Task: estimate the HSE06 hybrid DFT result for Fe2Co (space group P-3m1).
Answer: magnetic moment 7.58 μB/formula unit

Q: What does GGA-PBEsol give for Y15ScAu16 (space group Fm-3m)?
A: The magnetic moment is 0.00 μB/formula unit.

Task: estimate the r2SCAN meta-GGA result for Nb₂Pd (space group I4/mmm, #139).
Answer: magnetic moment 0.00 μB/formula unit

Q: What does r2SCAN meta-GGA give for LiMg4In (space group Cmmm)?
A: The magnetic moment is 0.00 μB/formula unit.